Calculations on Ba3Ag4In4 in C2/m with DFT (r2SCAN) yield a spectral width of the hyperbolic regime of 0.00 eV and an average interband ε₂ between 800 and 2500 nm of 34.